| Crystal | Symmetry | System | Functional | Remark | Result |
|---|---|---|---|---|---|
| tetragonal Co2In2O7 | I4_1/amd | - | r²SCAN+U | - | bulk modulus B0 222 GPa |
| Zr8Fe2Zn | C2/m | - | DFT (r2SCAN) | - | average Zr Bader charge 0.66 e; average Fe Bader charge -1.91 e; average Zn Bader charge -1.47 e |
| orthorhombic La2CuSe | Cmcm | - | r²SCAN+rVV10 | - | ε′(633 nm) -1.9; optical dielectric constant (imaginary part, 633 nm) 5.6 |
| ReO3F | P2/c | at 300 K | r²SCAN+rVV10 | - | κL along a in a single 100 nm grain 2.9 W/(m·K); lattice thermal conductivity along the b axis within a single 100 nm grain 0.78 W/(m·K); intragrain lattice thermal conductivity along c for a grain size of 100 nm 0.76 W/(m·K) |
| orthorhombic HfCuZnSn | Pmmm | - | DFT (r2SCAN) | - | 11 component of the elastic stiffness tensor in Voigt notation 200 GPa; 12 component of the elastic stiffness tensor in Voigt notation 74.1 GPa; 13 component of the elastic stiffness tensor in Voigt notation 92.4 GPa; 22 component of the elastic stiffness tensor in Voigt notation 171 GPa; 23 component of the elastic stiffness tensor in Voigt notation 81.0 GPa; 33 component of the elastic stiffness tensor in Voigt notation 199 GPa |
| tetragonal Mn2NiAl | I-4m2 | - | r²SCAN with spin–orbit coupling | - | nickel orbital moment m_orb for S ∥ c 0.025 Bohr magnetons |
| orthorhombic Al4CO4 (aluminium tetraoxycarbide) | Cmc2_1 | B_C | hybrid DFT (HSE06) | further charges may be stable | transition level ε(+/0) measured from the VBM 1.30 eV; transition level ε(+/0) measured down from the CBM 3.89 eV; transition level ε(0/−) measured from the VBM 2.73 eV; transition level ε(0/−) measured down from the CBM 2.46 eV |
| tetragonal CdIn2GeAs4 | I-42m | at 600 kelvin | r²SCAN+rVV10 | - | cubic force at classical thermal amplitudes (% of harmonic) 26; four-phonon scattering as a percentage of all scattering of heat-carrying phonons 25; percentage contribution of tunneling to thermal conductivity 3 |
| trigonal YIr2O6 | P-31m | - | DFT (r2SCAN) | - | E above hull 70 meV per atom; cohesive energy (E_coh) 5.59 eV atom⁻¹; ρ_calc 8.43 g cm⁻³; energy of formation including the spin-orbit interaction -1.690 eV atom⁻¹ |
| CdZnTeSe | R3m | - | r²SCAN with spin–orbit coupling | - | intrinsic a-axis thermopower at 600 K -387 μV K⁻¹; intrinsic a-axis thermopower at 900 K -280 μV K⁻¹; intrinsic Scc(600 K) -788 μV K⁻¹; intrinsic Scc(900 K) -528 μV K⁻¹ |
| beta′-TiCu4 | - | +4.5% biaxial strain in (001), no Poisson relaxation | DFT (PBEsol) | - | density of states N(E) averaged over approximately EF ± 0.2 eV 0.548 states/eV per atom; total energy per atom referenced to zero strain 43.38 meV per atom; average in-plane stress (σxx + σyy)/2 (tensile > 0) 11.73 GPa |
| rhombohedral HgGa4As4S | R3m | at 600 kelvin | DFT (r2SCAN) | - | κL along a in a single 100 nm grain 3.2 W/(m·K); lattice thermal conductivity along the b axis within a single 100 nm grain 3.2 W/(m·K); intragrain lattice thermal conductivity along c for a grain size of 100 nm 0.64 W/(m·K) |